Hg2Br3I [No. 8], at 1 gigapascals
functional: HSE06+D3
remark: without LO-TO splitting
highest zone-center phonon frequency: 243 cm-1